Calculated properties

We ran r²SCAN on CaPd₂Zn₃ (No. 63) and found that its bare plasma frequency ω_pl is 4.11 eV, its root-mean-square Fermi velocity is 5.60 ×10⁵ m/s, its ρλ is 18.2 ×10⁻¹⁶ Ω m², its plasma frequency along the direction where it is lowest is 2.84 eV, its maximum Drude plasma frequency is 5.21 eV and its ρλ product along the best axis is 12.3 ×10⁻¹⁶ Ω m². When HfAu₄Zn₂ (No. 166) is calculated with r²SCAN, the bare plasma frequency ω_pl is 5.23 eV, the root-mean-square Fermi velocity is 6.94 ×10⁵ m/s, the ρλ is 13.2 ×10⁻¹⁶ Ω m², the plasma frequency along the direction where it is lowest is 4.10 eV, the maximum Drude plasma frequency is 5.71 eV and the ρλ product along the best axis is 11.1 ×10⁻¹⁶ Ω m². We ran r²SCAN on Ta₄Pt₅Zn (No. 123) and found that its bare plasma frequency ω_pl is 5.47 eV, its root-mean-square Fermi velocity is 6.97 ×10⁵ m/s, its ρλ is 12.2 ×10⁻¹⁶ Ω m², its plasma frequency along the direction where it is lowest is 4.04 eV, its maximum Drude plasma frequency is 6.06 eV and its ρλ product along the best axis is 9.94 ×10⁻¹⁶ Ω m². When GaSnS₂ (No. 140) is calculated with r²SCAN, the bare plasma frequency ω_pl is 3.58 eV, the root-mean-square Fermi velocity is 6.64 ×10⁵ m/s, the ρλ is 29.0 ×10⁻¹⁶ Ω m², the plasma frequency along the direction where it is lowest is 2.27 eV, the maximum Drude plasma frequency is 5.31 eV and the ρλ product along the best axis is 16.8 ×10⁻¹⁶ Ω m².